DFT results

ZnPb3Se2Te2 in #166
functional: HSE03
conduction-band effective mass: 0.15 mₑ

Rb2KAu3Bi2 in R-3m, +3% shear strain between [0001] and [11-20]
functional: WC
conduction-band effective mass: 0.38 mₑ

RhCoSr3O6 in #15
functional: r²SCAN+U
conduction-band effective mass: 27.00 mₑ

C3H12AlN in #160
functional: v2-sregTM
remark: doubtful
conduction-band effective mass: 1.79 mₑ

ε-Bi2O3 in Pccn
functional: DFT (r2SCAN)
conduction-band effective mass: 0.60 mₑ

CrBaSeO6 in #5
functional: DFT (r2SCAN)
conduction-band effective mass: 20.00 mₑ

GaHgCdCsSe4 in #5
functional: DFT (PBEsol)
conduction-band effective mass: 0.20 mₑ

AgAsS2 in #15
functional: DFT (r2SCAN)
conduction-band effective mass: 0.86 mₑ